Computed values

Crystal & Symmetry & Case & Method & Result \\
\hline
MgIr8 & I4/mmm, #139 & - & r2SCAN meta-GGA & field gradient Vzz (Mg) 0.34 ×10²¹ V/m²; field gradient's asymmetry (Mg) 0.00; quadrupole coupling size (Mg) 1.64 MHz; highest NQR line (Mg) 0.492 MHz \\
ZnSe & - & -0.5% uniaxial strain along [110] & PET-OMat-S (machine-learned potential) & energy relative to the unstrained cell 0.147 meV/atom; uniaxial stress, positive in tension -0.391 GPa \\